First-principles data

At the r²SCAN+rVV10 level, orthorhombic Cs₂MgTe₂ [Ibam, orthorhombic] shows a volume of the unit cell of 884.2 Å³ and a number of formula units Z of 4.
According to DFT-PBEsol, tetragonal CaPtMnSi₂ [I4̄m2, tetragonal] has a volume of the unit cell of 161.5 Å³, a number of atoms in the cell of 10 and a volume per atom of 16.15 Å³.
According to DFT-r2SCAN, CoAl5(BO3)6 [P21/c] has a volume of the unit cell (Z = 2) of 474.0 Å³.
At the DFT-r2SCAN level, monoclinic Ni₃(PO₄)₂ (trinickel bis(orthophosphate)) [P2₁/c, monoclinic] shows a volume of the unit cell of 306.0 Å³ and a number of formula units Z of 2.